Simulation summary

Within r2SCAN+DMFT at 600 K with J = 0.1 eV and a fixed double counting, monoclinic CoNiS₄ in P2₁/c, No. 14 (j: 0.1, double counting: fixed, bands: r2scan, kelvin: 600) is found to have a relative DMFT spectral weight of the magnetic ions at the poorer gap edge (taken as 0 for no gap or a gap set by a wide band) of 0.00 %.
Within PBEsol+DMFT at 600 K with a fixed double counting, hexagonal InCrMoC in P-6m2, No. 187 (double counting: fixed, bands: pbesol, kelvin: 600) is found to have a relative DMFT spectral weight of the magnetic ions at the poorer gap edge (taken as 0 for no gap or a gap set by a wide band) of 0.00 %.
rhombohedral AlRu₄MnB₂ in R-3m, No. 166 (double counting: fixed, kelvin: 600) was studied in r2SCAN+DMFT at 600 K with a fixed double counting, where its relative DMFT spectral weight of the magnetic ions at the poorer gap edge (taken as 0 for no gap or a gap set by a wide band) equals 0.00 %.
tetragonal Sn₅CoLi₂ in I-42d, No. 122 (double counting: fixed, bands: pbesol, kelvin: 600) was studied in PBEsol+DMFT at 600 K with a fixed double counting, where its relative DMFT spectral weight of the magnetic ions at the poorer gap edge (taken as 0 for no gap or a gap set by a wide band) equals 0.00 %.